DFT results

| Formula | Space group | Theory | Phonon contribution to the entropy (T = 50 K) [J/(mol K)] | Phonon contribution to the entropy (T = 100 K) [J/(mol K)] | Phonon contribution to the entropy (T = 200 K) [J/(mol K)] | Phonon contribution to the entropy (T = 298 K) [J/(mol K)] | Phonon contribution to the entropy (T = 600 K) [J/(mol K)] | Phonon contribution to the entropy (T = 1000 K) [J/(mol K)] |
|---|---|---|---|---|---|---|---|---|
| LiSr3RuO6 | R-3c | r2SCAN | 14 | 63 | 166 | 250 | 421 | 557 |
| hexagonal K6MnSe4 | No. 186 | r2SCAN+rVV10 | 70 | 191 | 358 | 462 | 651 | 791 |
| monoclinic C10H8MnO6 | No. 15 | r2SCAN+rVV10 | 35 | 92 | 200 | 290 | 522 | 758 |
| AlNbO4 | C2/m | r2SCAN | 3.0 | 16.2 | 54.0 | 90.6 | 175.8 | 247.2 |
| monoclinic Mn2VSe4 | No. 12 | r2SCAN | 26.6 | 88.2 | 186.9 | 251.3 | 371.0 | 459.2 |
| orthorhombic BaZnTe2O7 | No. 40 | r2SCAN | 21 | 70 | 164 | 242 | 408 | 541 |
| hexagonal LuGaO3 | No. 185 | r2SCAN | 5.5 | 23.0 | 62.0 | 97.0 | 172.5 | 233.5 |
| cubic AlMo4S8 | No. 216 | r2SCAN | 14 | 65 | 187 | 289 | 495 | 656 |
| MgCuSn | F-43m | r2SCAN | 9.9 | 34.5 | 75.6 | 103.2 | 153.9 | 191.7 |
| CsCl-type USb | - | r2SCAN+rVV10 | 16.0 | 40.8 | 72.2 | 91.6 | 126.0 | 151.4 |
| monoclinic K2PdF4 | No. 12 | r2SCAN | 23.8 | 72.1 | 154.0 | 212.8 | 326.9 | 413.7 |
| C6H6ClNO2 | P21/m | r2SCAN+rVV10 | 30 | 74 | 141 | 195 | 338 | 483 |
| sarcopside-type Co3(PO4)2 | No. 14 | r2SCAN+U | 10 | 49 | 139 | 217 | 396 | 549 |
| monoclinic C4H6CoO6 | No. 14 | r2SCAN+U+rVV10 | 15 | 56 | 134 | 199 | 362 | 524 |
| orthorhombic Ag2CdSiTe2Se2 | No. 42 | r2SCAN+rVV10 | 79.2 | 162.4 | 276.0 | 349.6 | 485.6 | 586.4 |
| orthorhombic CaPdP2O7 | No. 74 | r2SCAN | 13 | 47 | 121 | 185 | 332 | 460 |
| rhombohedral TlSbTeSe | No. 160 | r2SCAN+rVV10 | 50.0 | 104.4 | 169.2 | 208.0 | 277.2 | 328.4 |
| tetragonal HfTi2Ni4Sb4 | No. 121 | r2SCAN | 25 | 100 | 240 | 338 | 522 | 661 |
| ScGeNbO6 | P42nm | r2SCAN | 5.4 | 27.9 | 89.1 | 147.6 | 279.0 | 387.9 |
| tetragonal BaMg2Hf2O7 | No. 139 | r2SCAN | 17 | 65 | 167 | 253 | 437 | 584 |
| orthorhombic Ca2TiO4 | No. 62 | r2SCAN | 5.6 | 28.7 | 84.7 | 133.7 | 238.7 | 324.1 |
| tetragonal RhSnSbO6 | No. 102 | r2SCAN | 5.4 | 29.7 | 91.8 | 149.4 | 279.0 | 387.0 |
| D03 Fe3Co | Fm-3m | r2SCAN | 2.8 | 20.0 | 63.2 | 97.2 | 162.8 | 213.2 |
| cubic Ga8As7P | No. 216 | r2SCAN | 51 | 162 | 360 | 501 | 768 | 970 |